First-principles data

| crystal | space group | theory | VB1–VB2 splitting [eV] |
|---|---|---|---|
| La2CuScSe5 | Cmc21 | DFT-r2SCAN | 0.18 |
| Ba3Sn2As4 | C2/c | r2SCAN+rVV10 | 0.13 |
| Nd2Ti2O7 | P21 | DFT-r2SCAN | 0.00 |
| CaScIO6 | P-31c | DFT-r2SCAN | 0.00 |
| Rb3NaCr2O8 | P-3m1 | DFT-r2SCAN | 0.00 |
| CsRhF4 | P-1 | DFT-r2SCAN | 0.01 |
| Rb2CdZn2S4 | C2/m | r2SCAN+rVV10 | 0.53 |
| Rb2K2OAt2 | I4/mmm | r2SCAN+rVV10 | 0.00 |